Computed values

## Mo₂VNb (space group Fm-3m, cubic)
PBEsol results
mean atomic volume: 15 Å³/atom